Computed values

compound  space group  case  functional  remark  (+/-) transition level above the valence band [eV]  (+/-) transition level below the conduction band [eV]
zinc-blende BeS  No. 216  Cu$_\text{i}$ defect  r²SCAN with HSE06 band edges  further charges may be stable  3.85  0.24